Computed values

Q: What does r2SCAN+rVV10 give for C<sub>7</sub>H<sub>5</sub>N [No. 7]?
A: The electron density of states mass is 2.4 m_e, the effective density of conduction states at 300 K is 9.5e+19 per cm³, the distance to the next conduction band is 0.10 eV, the hole mass is 13 m_e, the hole density of states mass is 14 m_e and the effective density of valence states at 300 K is 1.3e+21 per cm³.

Q: What does DFT-r2SCAN give for Y<sub>2</sub>Mn<sub>2</sub>C<sub>3</sub> [No. 12]?
A: The elastic constant (C46) is 16.7 GPa.

Q: What does DFT-r2SCAN give for the (110) surface of MgRuNiGa [F-43m] (4.2 Å film)?
A: The surface energy is 1.53 J/m².

Q: What does DFT-r2SCAN give for Ca3Ga3TaSi2O14 [P321]?
A: The highest polar longitudinal frequency is 1038 cm-1.

Task: estimate the DFT-r2SCAN result for NbPd<sub>9</sub>Cu<sub>2</sub> [No. 123].
Answer: permittivity at 633 nm (ε1) -9.0 and permittivity at 633 nm (ε2) 27

Q: What does DFT-r2SCAN give for BaPd3Zn2 [P6/mmm]?
A: The quadrupole coupling size (Pd) is 173 MHz, the highest NQR line (Pd) is 51.9 MHz, the field gradient Vzz (Zn) is -7.42 ×10²¹ V/m², the field gradient's asymmetry (Zn) is 0.00, the quadrupole coupling size (Zn) is 21.9 MHz and the highest NQR line (Zn) is 6.56 MHz.

Task: estimate the DFT-r2SCAN result for Ru<sub>3</sub>Al<sub>2</sub>Si<sub>4</sub> [No. 63].
Answer: magnetic moment 0.00 μB per atom

Task: estimate the DFT-HSE06 result for Ca<sub>2</sub>La<sub>3</sub>YTe<sub>6</sub> [No. 12].
Answer: calculated band gap 0.00 eV